Computed values

DFT-r2SCAN gives monoclinic NiAg5In4 [C2/m] a unit cell volume of 410.3 Å³ and a number of atoms in the cell of 20.
r²SCAN+rVV10 gives RbMo2SbO8 [C2/c] a cell volume V (Z = 4) of 655.7 Å³.